CeCu2Si2 (I4/mmm) | PET-OMat-S (machine-learned potential) | E_f -0.57 eV atom⁻¹
tetragonal Al-Sc-In compound AlSc₂In (P4/mmm) | GGA-PBEsol | E_f -0.46 eV atom⁻¹